Nb2 Ru3 Y1 (#123) by PBEsol+DMFT => electronic heat capacity coefficient 16.620 mJ/(mol K²)
Nb2 Rh1 Ti1 (#99) by DFT (r2SCAN) => energy above the convex hull 83 meV atom⁻¹, E_coh 6.09 eV atom⁻¹, DOS at EF 0.65 per eV per atom, unenhanced Sommerfeld coefficient γ 6.16 mJ/(mol K²), ρ_calc 8.48 g/cc